First-principles data

- H6 Ir1 Y1 (space group R$\bar{3}$m): HSE06 calculated E$_{gap}$ 2.86 eV
- Ba5AlI4 (space group I4/m), (110) surface: r²SCAN work function φ 1.86 eV
- Ga6 In1 Sn1 (space group Amm2): r²SCAN absorption cross section per unit volume of a small sphere in water from 400 to 700 nm 4.4 μm²/μm³, absorption cross section per unit volume of a small sphere in water from 700 to 1350 nm 1.1 μm²/μm³
- Ir2 Rh1 Ti4 (space group R$\bar{3}$m): r²SCAN calculated E$_{gap}$ 0.00 eV
- Cmcm Gd$_{3}$NbO$_{7}$ (100)/Fd$\bar{3}$m La$_{2}$Hf$_{2}$O$_{7}$ (110) interface: r²SCAN+rVV10 with HSE06 band edges (remark: 4f levels left out) valence band lineup (film measured from the substrate) 0.23 eV, conduction band lineup (film measured from the substrate) -1.42 eV
- film of CdZnTe₂(100) [zincblende (110)] on LaCrO₃(001): r²SCAN+rVV10 with HSE06 band edges valence band lineup (film measured from the substrate) 1.64 eV, conduction band lineup (film measured from the substrate) -1.23 eV
- Hg5 Ra1 (space group P6/mmm): r²SCAN width of the photon-energy range with hyperbolic dispersion 0.00 eV, average interband dielectric loss factor ε″ over the 800–2500 nm band 26
- In3 Sc3 Se8 Zr1 (space group R$\bar{3}$m), Mg-on-Sc substitution (MgSc), optimal growth conditions for forming the defect: r²SCAN+rVV10 with HSE06 band edges formation energy in the 0 charge state with the Fermi level at the valence band maximum 0.23 eV, formation energy in the -1 charge state with the Fermi level at the valence band maximum 0.23 eV
- Ge1 Se3 Zn1 (space group R$\bar{3}$): PBEsol (remark: without LO-TO splitting) ω$_{max}$(Γ) 254 cm⁻¹
- Cr2 Mn1 O6 Zn1 (space group R3): r²SCAN+U incompressibility 219 GPa
- I2 O6 S1 (space group C2/c), Cu interstitial defect (Cu$_{i}$), host decomposition products as atomic reservoirs: r²SCAN+rVV10 with HSE06 band edges (remark: further charges may be stable) formation energy in the +2 charge state with the Fermi level at the valence band maximum -0.74 eV, formation energy in the +1 charge state with the Fermi level at the valence band maximum 0.82 eV
- RuAgF6 (space group R-3), +2.4% uniaxial strain along [0001], other dimensions held: PBEsol largest local magnetic moment (spin contribution) 1.984 μ_B, E(ε) − E(0) -0.169 meV/atom, applied uniaxial stress (σ > 0 for tension) 0.634 GPa